Simulation summary

With r²SCAN, we obtain for orthorhombic Ba$_{2}$Fe$_{2}$O$_{5}$ [Ama2] a magnetic energy difference ΔE = E$_{other}$ − E$_{FM}$ (lowest-energy other order) of -297 meV per magnetic atom.